DFT results

At the r2SCAN+rVV10 level, orthorhombic Ba3Pd2As3 (No. 63) shows a per-atom electron population of the occupied Ba(5p) states of 6.0, an occupied Ba 5p band center relative to the Fermi level of -13.29 eV, a per-atom electron population of the occupied Pd(4d) states of 9.5, an occupied Pd 4d band center relative to the Fermi level of -2.63 eV, a per-atom electron population of the occupied As(4s) states of 1.7 and an occupied As 4s band center relative to the Fermi level of -10.27 eV.
According to r2SCAN+rVV10, AmBr2F (Cm) has a per-atom electron population of the occupied Am(6d) states of 1.2, an Am 6d-band center vs. VBM (occupied states) of -3.11 eV, a per-atom electron population of the occupied Am(5f) states of 6.2, an Am 5f-band center vs. VBM (occupied states) of -0.63 eV, a per-atom electron population of the occupied Br(4p) states of 5.3 and a Br 4p-band center vs. VBM (occupied states) of -1.72 eV.
At the r2SCAN meta-GGA level, orthorhombic CdAmTiSbO7 (No. 74) shows a per-atom electron population of the occupied Ti(3d) states of 1.9, a Ti 3d-band center vs. VBM (occupied states) of -5.46 eV, a per-atom electron population of the occupied Sb(5s) states of 0.6, a Sb 5s-band center vs. VBM (occupied states) of -10.26 eV, a per-atom electron population of the occupied Sb(5p) states of 1.0 and a Sb 5p-band center vs. VBM (occupied states) of -6.95 eV.
According to r2SCAN+U, SrLaFeTiO6 (F-43m) has a per-atom electron population of the occupied La(5d) states of 1.1, a La 5d-band center vs. VBM (occupied states) of -2.97 eV, a per-atom electron population of the occupied La(4f) states of 0.2, a La 4f-band center vs. VBM (occupied states) of -1.99 eV, a per-atom electron population of the occupied Fe(3d) states of 5.6 and a Fe 3d-band center vs. VBM (occupied states) of -5.50 eV.